{"formula": "Pb3 S4 Se2 Sn3", "sg": "P3m1, #156", "case": "uniaxial [11-20] strain of -1%", "xc": "MACE-MPA-0 (machine-learned potential)", "volume per atom [Å³ per atom]": 27.0}
{"formula": "Au1 Ga2 Mg6", "sg": "Immm, #71", "xc": "DFT-r2SCAN", "volume per atom [Å³ per atom]": 22.2}
{"formula": "Al1 Ge1 Mn6", "sg": "P-6m2, #187", "xc": "DFT-r2SCAN", "remark": "not the ground state", "volume per atom [Å³ per atom]": 14.1}
{"formula": "Br2 Cl4 Cs2 S1", "sg": "I4/mmm, #139", "xc": "DFT (LDA)", "volume per atom [Å³ per atom]": 27.5}
{"formula": "Ag3 Hf1 Zr2", "sg": "I4/mmm, #139", "xc": "DFT-r2SCAN", "volume per atom [Å³ per atom]": 19.4}
{"formula": "B1 O6 Sc3", "sg": "Cmc2₁, #36", "xc": "DFT-r2SCAN", "volume per atom [Å³ per atom]": 10.1}
{"formula": "Al1 Co1 Cu1 Ru1", "sg": "I4/mmm, #139", "xc": "PET-OMat-S (machine-learned potential)", "volume per atom [Å³ per atom]": 12.5}
{"formula": "Ga1 La2 Ni6 Si1", "sg": "C2/m, #12", "xc": "DFT-r2SCAN", "volume per atom [Å³ per atom]": 16.5}
{"formula": "Ge1 Li1 Pd1 Y1", "sg": "F-43m, #216", "xc": "DFT-r2SCAN", "volume per atom [Å³ per atom]": 17.1}
{"formula": "Ac2 Br2 S1 Se1", "sg": "P-4m2, #115", "case": "under biaxial strain of +1.5% in the (001) plane", "xc": "DFT-PBEsol", "volume per atom [Å³ per atom]": 32.5}
{"formula": "Bi2 Fe1 O6 Pb1", "sg": "R3, #146", "case": "R3 ordering, 42% unlike pairs", "xc": "DFT-PBEsol", "remark": "doubtful: the cells may be in different spin or electronic states, so their differences needn't come from the stated change", "volume per atom [Å³ per atom]": 13.6}
{"formula": "TiSnO4", "sg": "I41md", "xc": "rigid-ion Morse (force field)", "volume per atom [Å³ per atom]": 11.2}